First-principles data

Fe3Ni (space group P63/mmc, No. 194) by PBEsol+SOC (remark: not the ground state) -> net magnetic moment 8.50 μB/formula unit
SrCu2B2O6 (space group I4/mcm, No. 140) by mBJ (remark: not the ground state; doubtful) -> net magnetic moment 2.00 μB/formula unit
Cs2CuH4 (space group I4/mmm, No. 139) by DFT-r2SCAN (remark: another spin order may be lower) -> net magnetic moment 0.97 μB/formula unit
SbFeO3 (space group R3c) by DFT-PBE -> net magnetic moment 0.00 μB/formula unit
CuMnS2 (space group I-42d, No. 122) by DFT-PBE -> net magnetic moment 4.0 μB/formula unit
V2GeN (space group P63/mmc, No. 194) by DFT-r2SCAN -> net magnetic moment 0.00 μB/formula unit
Li4Ge5O12 (space group I212121, No. 24) by DFT-r2SCAN -> net magnetic moment 0.00 μB/formula unit
V4Be2C5 (space group R-3m, No. 166) by DFT-r2SCAN (remark: the magnetic order is undecided) -> net magnetic moment 0.00 μB/formula unit
Na2CoRuO4 (space group C2/m, No. 12) by DFT-PBEsol (remark: another spin order may be lower) -> net magnetic moment 4.74 μB/formula unit
L12-ordered CoPt3 by vdW-DF-cx -> net magnetic moment 2.74 μB/formula unit
AgMnO2 (space group P-1, No. 2) by AM05 -> net magnetic moment 0.00 μB/formula unit
Hf2GaN (space group P63/mmc, No. 194) by DFT-HSE06 -> net magnetic moment 0.00 μB/formula unit
Al2SnO5 (space group P-3m1, No. 164) by r2SCAN+rVV10 -> net magnetic moment 0.00 μB/formula unit
CoFePt2Ni4 (space group Pmmm, No. 47) by DFT-PBEsol (remark: another spin order may be lower) -> net magnetic moment 8.33 μB/formula unit
Ca2ZnAl3 (space group R-3m, No. 166) by DFT-r2SCAN -> net magnetic moment 0.00 μB/formula unit
Fe7Mo6 (space group R-3m) by DFT-r2SCAN (remark: other calculations of this phase find no net moment) -> net magnetic moment 11.96 μB/formula unit